Formula & Space group & Functional & Result \\
\hline
Zn$_{2}$HfTiN$_{4}$ & No. 156 & r²SCAN & cell volume V (8 atoms) 90.72 Å³; volume per atom 11.34 Å³ \\
CoPd$_{3}$GeSi$_{3}$ & No. 6 & r²SCAN & cell volume V 114.4 Å³; number of atoms in the cell 8; volume per atom 14.31 Å³ \\